[r2SCAN+rVV10] CuTa2Te4 in Pm, no. 6: magnetic moment = 0.00 μB/formula unit
[rev-vdW-DF2] Ti2Sn in P63/mmc, no. 194: magnetic moment = 0.00 μB/formula unit